First-principles data

* Ge2O8TiZr (space group Immm): r2SCAN+D3(BJ)-ATM volume 10.5 Å^3/atom
* Sr5P8 (space group C2/m): r2SCAN+rVV10 energy above the convex hull 5 meV per atom, atomization energy per atom 4.00 eV per atom, theoretical density 3.42 g/cm3
* FeNb2PtSn2 (space group I-42d), T = 300 K: DFT (r2SCAN) median phonon mean free path for heat conduction 82 nm, median speed of heat-carrying phonons 2.5 km s⁻¹, median relaxation time τ of the heat carriers 25 ps
* InNi16O32Ti7 (space group P-43m): hybrid DFT (HSE06) theoretical density 5.40 g/cm3, signed distance to the hull of all other phases (positive above) 24 meV per atom